DFT results

compound	symmetry	functional	net magnetic moment [μB/formula unit]
MgWO4·H2O	Pnma	r2SCAN	0.00
Co2Pd	P-3m1	LDA (VWN)	3.74